Calculated properties

HSE gives Al₅Sb₃As₂ [Cm] ((001) plane strained biaxially by +2.25%) a min. optical phonon freq. at Γ (imag. as negative) of 66.78 1/cm.
HSE gives InCdSb [P6₃mc] a min. optical phonon freq. at Γ (imag. as negative) of 27.43 1/cm.